{"compound": "CaMg2S3", "space_group": "P-3m1, No. 164", "system": "at 300 K", "method": "DFT-r2SCAN", "size of cubic forces relative to harmonic forces in per cent for classical thermal motion": 18, "percentage contribution of four-phonon processes to the scattering of heat-carrying phonons": 18, "percentage contribution of tunneling to thermal conductivity": 4}
{"compound": "Sr2LaTaN4", "space_group": "Pmn21", "system": "at 600 K", "method": "DFT-r2SCAN", "size of cubic forces relative to harmonic forces in per cent for classical thermal motion": 21, "percentage contribution of four-phonon processes to the scattering of heat-carrying phonons": 7, "percentage contribution of tunneling to thermal conductivity": 10}
{"compound": "Ho(TeO3)Cl", "space_group": "Pnma, No. 62", "system": "at 300 K", "method": "DFT-r2SCAN", "size of cubic forces relative to harmonic forces in per cent for classical thermal motion": 16, "percentage contribution of four-phonon processes to the scattering of heat-carrying phonons": 21, "percentage contribution of tunneling to thermal conductivity": 13}
{"compound": "MgCd3Te4", "space_group": "Amm2", "system": "at 300 K", "method": "r²SCAN+rVV10", "size of cubic forces relative to harmonic forces in per cent for classical thermal motion": 24, "percentage contribution of four-phonon processes to the scattering of heat-carrying phonons": 31, "percentage contribution of tunneling to thermal conductivity": 2}
{"compound": "Al3BC3", "space_group": "P6_3cm, No. 185", "system": "at 600 K", "method": "DFT-r2SCAN", "size of cubic forces relative to harmonic forces in per cent for classical thermal motion": 19, "percentage contribution of four-phonon processes to the scattering of heat-carrying phonons": 9, "percentage contribution of tunneling to thermal conductivity": 7}
{"compound": "Ca2HfO4", "space_group": "Pbam, No. 55", "system": "at 600 K", "method": "DFT-r2SCAN", "size of cubic forces relative to harmonic forces in per cent for classical thermal motion": 22, "percentage contribution of four-phonon processes to the scattering of heat-carrying phonons": 10, "percentage contribution of tunneling to thermal conductivity": 13}
{"compound": "Mn2(HPO3)F2", "space_group": "Pnma, No. 62", "system": "at 300 K", "method": "r²SCAN+U", "size of cubic forces relative to harmonic forces in per cent for classical thermal motion": 16, "percentage contribution of four-phonon processes to the scattering of heat-carrying phonons": 9, "percentage contribution of tunneling to thermal conductivity": 15}
{"compound": "Mg2FeO4", "space_group": "Cmmm, No. 65", "system": "at 300 K", "method": "r²SCAN+U", "size of cubic forces relative to harmonic forces in per cent for classical thermal motion": 14, "percentage contribution of four-phonon processes to the scattering of heat-carrying phonons": 4, "percentage contribution of tunneling to thermal conductivity": 1}
{"compound": "BiIn2S4", "space_group": "P4/nnc, No. 126", "system": "at 300 K", "method": "r²SCAN+rVV10", "size of cubic forces relative to harmonic forces in per cent for classical thermal motion": 19, "percentage contribution of four-phonon processes to the scattering of heat-carrying phonons": 13, "percentage contribution of tunneling to thermal conductivity": 8}
{"compound": "kyawthuite (BiSbO4)", "space_group": "C2/c, No. 15", "system": "at 600 K", "method": "DFT-r2SCAN", "size of cubic forces relative to harmonic forces in per cent for classical thermal motion": 19, "percentage contribution of four-phonon processes to the scattering of heat-carrying phonons": 15, "percentage contribution of tunneling to thermal conductivity": 12}
{"compound": "Te2O5", "space_group": "P2_1, No. 4", "system": "at 600 K", "method": "DFT-r2SCAN", "size of cubic forces relative to harmonic forces in per cent for classical thermal motion": 19, "percentage contribution of four-phonon processes to the scattering of heat-carrying phonons": 16, "percentage contribution of tunneling to thermal conductivity": 12}
{"compound": "spinel Zr3N4", "system": "at 600 K", "method": "DFT-r2SCAN", "size of cubic forces relative to harmonic forces in per cent for classical thermal motion": 19, "percentage contribution of four-phonon processes to the scattering of heat-carrying phonons": 13, "percentage contribution of tunneling to thermal conductivity": 18}
{"compound": "Ag4Bi2O5", "space_group": "Pnna", "system": "at 300 K", "method": "DFT-r2SCAN", "size of cubic forces relative to harmonic forces in per cent for classical thermal motion": 21, "percentage contribution of four-phonon processes to the scattering of heat-carrying phonons": 17, "percentage contribution of tunneling to thermal conductivity": 43}
{"compound": "Cu3AsSe3S", "space_group": "Cm, No. 8", "system": "at 300 K", "method": "DFT-r2SCAN", "size of cubic forces relative to harmonic forces in per cent for classical thermal motion": 25, "percentage contribution of four-phonon processes to the scattering of heat-carrying phonons": 12, "percentage contribution of tunneling to thermal conductivity": 3}
{"compound": "CdAlIO6", "space_group": "P-31c, No. 163", "system": "at 600 K", "method": "DFT-r2SCAN", "size of cubic forces relative to harmonic forces in per cent for classical thermal motion": 17, "percentage contribution of four-phonon processes to the scattering of heat-carrying phonons": 10, "percentage contribution of tunneling to thermal conductivity": 10}
{"compound": "MgPd3O6", "space_group": "Cmmm, No. 65", "system": "at 300 K", "method": "DFT-r2SCAN", "size of cubic forces relative to harmonic forces in per cent for classical thermal motion": 13, "percentage contribution of four-phonon processes to the scattering of heat-carrying phonons": 9, "percentage contribution of tunneling to thermal conductivity": 1}
{"compound": "RhPS4", "space_group": "P-1", "system": "at 300 K", "method": "r²SCAN+rVV10", "size of cubic forces relative to harmonic forces in per cent for classical thermal motion": 15, "percentage contribution of four-phonon processes to the scattering of heat-carrying phonons": 7, "percentage contribution of tunneling to thermal conductivity": 1}
{"compound": "Y3Sb5O12", "space_group": "I-43m", "system": "at 300 K", "method": "DFT-r2SCAN", "size of cubic forces relative to harmonic forces in per cent for classical thermal motion": 15, "percentage contribution of tunneling to thermal conductivity": 33}
{"compound": "PdSb2O6", "space_group": "P42/mnm", "system": "at 300 K", "method": "DFT-r2SCAN", "size of cubic forces relative to harmonic forces in per cent for classical thermal motion": 14, "percentage contribution of four-phonon processes to the scattering of heat-carrying phonons": 7, "percentage contribution of tunneling to thermal conductivity": 1}
{"compound": "NiTiTeO6", "space_group": "P-31c, No. 163", "system": "at 600 K", "method": "r²SCAN+U", "size of cubic forces relative to harmonic forces in per cent for classical thermal motion": 18, "percentage contribution of four-phonon processes to the scattering of heat-carrying phonons": 10, "percentage contribution of tunneling to thermal conductivity": 14}
{"compound": "InV(PO4)2", "space_group": "C2/m", "system": "at 300 K", "method": "r²SCAN+U", "size of cubic forces relative to harmonic forces in per cent for classical thermal motion": 13, "percentage contribution of four-phonon processes to the scattering of heat-carrying phonons": 5, "percentage contribution of tunneling to thermal conductivity": 3}
{"compound": "CrV(PO4)2F2", "space_group": "P-1", "system": "at 600 K", "method": "r²SCAN+U", "size of cubic forces relative to harmonic forces in per cent for classical thermal motion": 21, "percentage contribution of four-phonon processes to the scattering of heat-carrying phonons": 13, "percentage contribution of tunneling to thermal conductivity": 14}
{"compound": "SrO", "space_group": "P6_3/mmc, No. 194", "system": "at 600 K", "method": "DFT-r2SCAN", "size of cubic forces relative to harmonic forces in per cent for classical thermal motion": 22, "percentage contribution of four-phonon processes to the scattering of heat-carrying phonons": 15, "percentage contribution of tunneling to thermal conductivity": 17}
{"compound": "Ca6Sn2NH", "space_group": "Fm-3m, No. 225", "system": "at 600 K", "method": "DFT-r2SCAN", "size of cubic forces relative to harmonic forces in per cent for classical thermal motion": 22, "percentage contribution of four-phonon processes to the scattering of heat-carrying phonons": 22, "percentage contribution of tunneling to thermal conductivity": 13}